DFT results

Compound  Symmetry  Theory  Remark  Result
tetragonal Nb2FePdSn2  I-42d  r2SCAN with spin–orbit coupling  The undoped crystal's own electrons and holes change the coefficient by 10 μV/K or more up to 10¹⁹ per cm³ at 600 K and up to 10²⁰ at 900 K, and the second set's often at heavier doping and lower temperature too. Those values, of which some even have their sign reversed, hang on the gap, and on giving electrons and holes the same relaxation time. HSE06 gives these bands a gap of 0.81 eV  undoped Seebeck coefficient (600 K) -119 μV/K; undoped Seebeck coefficient (900 K) -88 μV/K
Ag2CdSnTe4  I-42m  r2SCAN with spin–orbit coupling  The undoped crystal's own electrons and holes change the coefficient by 10 μV/K or more up to 10¹⁹ per cm³ at 300 K, up to 10¹⁹ at 600 K and up to 10²⁰ at 900 K, and the second set's often at heavier doping and lower temperature too. Those values, of which some even have their sign reversed, hang on the gap, and on giving electrons and holes the same relaxation time. r2SCAN usually makes a gap too narrow. HSE06 gives these bands a gap of 0.38 eV  undoped Seebeck coefficient (300 K) -77 μV/K; undoped Seebeck coefficient (600 K) -88 μV/K; undoped Seebeck coefficient (900 K) -67 μV/K
trigonal PtSeS  P3m1  r2SCAN with spin–orbit coupling  The undoped crystal's own electrons and holes change the coefficient by 10 μV/K or more up to 10¹⁸ per cm³ at 300 K, up to 10¹⁹ at 600 K and up to 10²⁰ at 900 K, and the second set's often at heavier doping and lower temperature too. Those values, of which some even have their sign reversed, hang on the gap, and on giving electrons and holes the same relaxation time. r2SCAN usually makes a gap too narrow. HSE06 gives these bands a gap of 0.58 eV  undoped Seebeck coefficient (300 K) -223 μV/K; undoped Seebeck coefficient (600 K) -146 μV/K; undoped Seebeck coefficient (900 K) -112 μV/K
trigonal Ba2Zn2O2TeSe  P3m1  r2SCAN with spin–orbit coupling  -  undoped Seebeck coefficient (a, 600 K) -240 μV/K; undoped Seebeck coefficient (a, 900 K) -223 μV/K; undoped Seebeck coefficient (c, 600 K) -1121 μV/K; undoped Seebeck coefficient (c, 900 K) -769 μV/K
hexagonal AgBiSeS  P6_3mc  HSE06 with spin–orbit coupling  -  undoped Seebeck coefficient (600 K) -489 μV/K; undoped Seebeck coefficient (900 K) -304 μV/K
orthorhombic PbSe  Cmcm  r2SCAN with spin–orbit coupling  The undoped crystal's own electrons and holes change the coefficient by 10 μV/K or more up to 10¹⁹ per cm³ at 900 K, and the second set's often at heavier doping and lower temperature too. Those values hang on the gap, and on giving electrons and holes the same relaxation time. r2SCAN usually makes a gap too narrow. HSE06 gives these bands a gap of 0.88 eV  undoped Seebeck coefficient (600 K) 64 μV/K; undoped Seebeck coefficient (900 K) 3 μV/K
BaYAgTe3  Cmcm  HSE06 with spin–orbit coupling  -  undoped Seebeck coefficient (a, 600 K) -79 μV/K; undoped Seebeck coefficient (a, 900 K) -129 μV/K; undoped Seebeck coefficient (b, 900 K) 17 μV/K; undoped Seebeck coefficient (c, 600 K) 460 μV/K; undoped Seebeck coefficient (c, 900 K) 337 μV/K
orthorhombic ScTaIr2Sb2  Pmn2_1  r2SCAN with spin–orbit coupling  The undoped crystal's own electrons and holes change the coefficient by 10 μV/K or more up to 10¹⁹ per cm³ at 900 K, and the second set's often at heavier doping and lower temperature too. Those values hang on the gap, and on giving electrons and holes the same relaxation time. HSE06 gives these bands a gap of 1.12 eV  undoped Seebeck coefficient (600 K) -29 μV/K; undoped Seebeck coefficient (900 K) -44 μV/K
monoclinic InTeSe3  P2_1/m  HSE06 with spin–orbit coupling  -  undoped Seebeck coefficient (best conducting, 300 K) -1 μV/K; undoped Seebeck coefficient (best conducting, 600 K) 0 μV/K; undoped Seebeck coefficient (best conducting, 900 K) 1 μV/K; undoped Seebeck coefficient (second, 300 K) 4 μV/K; undoped Seebeck coefficient (second, 600 K) 11 μV/K; undoped Seebeck coefficient (second, 900 K) 22 μV/K
orthorhombic In5As3Se3  Pmm2  r2SCAN with spin–orbit coupling  The undoped crystal's own electrons and holes change the coefficient by 10 μV/K or more up to 10¹⁹ per cm³ at 600 K and up to 10¹⁹ at 900 K, and the second set's often at heavier doping and lower temperature too. Those values, of which some even have their sign reversed, hang on the gap, and on giving electrons and holes the same relaxation time. r2SCAN usually makes a gap too narrow. HSE06 gives these bands a gap of 0.85 eV  undoped Seebeck coefficient (300 K) -570 μV/K; undoped Seebeck coefficient (600 K) -291 μV/K; undoped Seebeck coefficient (900 K) -208 μV/K
orthorhombic BaCu4S3  Cmcm  HSE06 with spin–orbit coupling  -  undoped Seebeck coefficient (600 K) -98 μV/K; undoped Seebeck coefficient (900 K) -75 μV/K
monoclinic Sr2Pt3O8  C2/m  r2SCAN with spin–orbit coupling  The undoped crystal's own electrons and holes change the coefficient by 10 μV/K or more up to 10¹⁸ per cm³ at 900 K, and the second set's often at heavier doping and lower temperature too. Those values hang on the gap, and on giving electrons and holes the same relaxation time. r2SCAN usually makes a gap too narrow. HSE06 gives these bands a gap of 2.90 eV  undoped Seebeck coefficient (900 K) -209 μV/K
anti-Ruddlesden–Popper Ba4As2O  -  HSE06 with spin–orbit coupling  -  undoped Seebeck coefficient (600 K) -276 μV/K; undoped Seebeck coefficient (900 K) -286 μV/K
perovskite CaZrS3  -  r2SCAN with spin–orbit coupling  -  undoped Seebeck coefficient (900 K) -234 μV/K
ε-HfH2  I4/mmm  HSE06 with spin–orbit coupling  -  undoped Seebeck coefficient (300 K) -5 μV/K; undoped Seebeck coefficient (600 K) -10 μV/K; undoped Seebeck coefficient (900 K) -17 μV/K
Ag2CdGeTe2Se2  C2  HSE06 with spin–orbit coupling  -  undoped Seebeck coefficient (best conducting, 600 K) -391 μV/K; undoped Seebeck coefficient (best conducting, 900 K) -254 μV/K; undoped Seebeck coefficient (second, 600 K) -356 μV/K; undoped Seebeck coefficient (second, 900 K) -248 μV/K; undoped Seebeck coefficient (third, 600 K) -431 μV/K; undoped Seebeck coefficient (third, 900 K) -284 μV/K